{"compound": "NaSbF₆", "space_group": "P2₁/c", "method": "r2SCAN", "unit-cell volume (16 atoms) [Å³]": 255.4}